Simulation summary

compound & space group & system & method & remark & result \\
\hline
SrYF5 & C2/c & Li on Sr's site & r2SCAN with HSE06 band edges & further charges may be stable & PL FWHM (300 K, electron capture, initial charge 0) 1.07 eV \\
MgFeGe & P4/nmm & - & r2SCAN meta-GGA & - & CIELAB lightness 70; CIELAB a* 3; CIELAB b* (+ yellow, − blue) 1; chroma C* 3 \\
monoclinic Ba$_2$Hf$_3$O$_8$ & #12 & potassium-for-barium substitution & r2SCAN with HSE06 band edges & - & acceptor ionization energy (0/−) 1.17 eV; E$_{CBM}$ - E(0/−) 4.53 eV \\
hexagonal WMo$_2$Se$_2$S$_4$ & #187 & - & HSE06 hybrid DFT & - & calculated E$_g$ 1.01 eV \\
orthorhombic NiPt$_2$Cu$_5$ & #55 & - & r2SCAN meta-GGA & - & electric field gradient (EFG) V$_{zz}$ at nickel nuclei -3.72 ×10²¹ V/m²; η of the EFG at Ni 0.34; Ni quadrupolar coupling magnitude 14.6 MHz; highest-frequency Ni NQR line 7.43 MHz \\
Ag4Zn & R-3m & - & r2SCAN meta-GGA & - & plasma frequency ω$_p$ 8.60 eV; Fermi-surface rms average of v$_F$ 14.1 ×10⁵ m/s; product of electrical resistivity ρ and carrier mean free path λ 9.61 ×10⁻¹⁶ Ω m²; minimum unscreened plasma frequency 8.57 eV; ω$_p$,max 8.61 eV; resistivity–mean free path product along the best axis 9.39 ×10⁻¹⁶ Ω m² \\
orthorhombic PtCuSi & #62 & - & r2SCAN meta-GGA & - & D$_{calc}$ 11.05 g/cm³; E$_{compound}$ − E$_{competing}$ phases 70 meV per atom; cohesive energy E$_c$ 5.14 eV per atom; DOS at E$_F$ 0.28 per eV per atom \\
rhombohedral LiV$_3$O$_6$ & #146 & - & r2SCAN meta-GGA & - & modulus of rigidity (G) 65 GPa; modulus of elasticity 172 GPa \\